famatinite-type Cu3AsSe4, dilute Ge impurity
functional: DFT (r2SCAN)
remark: it replaces As; with a chemical potential of -0.28 eV for the replaced atom
impurity solution energy relative to its pure element: -1.31 eV

L12 Ni3Pt (space group Pm-3m), dilute Sc solute
functional: DFT (r2SCAN)
remark: it replaces Ni; with a chemical potential of -0.05 eV for the replaced atom
impurity solution energy relative to its pure element: -1.76 eV

La2BiO2 (space group I4/mmm), dilute Cu solute
functional: DFT (r2SCAN)
remark: it replaces Bi; with a chemical potential of -1.52 eV for the replaced atom
impurity solution energy relative to its pure element: 0.65 eV

NiBi3 (space group Pnma), dilute Cu solute
functional: r²SCAN+rVV10
remark: it replaces Bi; with a chemical potential of 0.0 eV for the replaced atom
impurity solution energy relative to its pure element: 0.61 eV